{"compound": "K2NaThF8", "space_group": "Pmmm", "method": "r2SCAN+SOC", "magnetocrystalline anisotropy coefficient [MJ/m³]": 0.015, "MAE [meV per magnetic atom]": 0.0091, "spin-only magnetisation [T]": 0.06}
{"compound": "MgHf₄Ir₅", "space_group": "P4/mmm", "method": "r2SCAN", "volume-normalised absorption cross-section of a small spherical particle in water over 400–700 nm [μm²/μm³]": 17, "volume-normalised absorption cross-section of a small spherical particle in water over 700–1350 nm [μm²/μm³]": 5.3}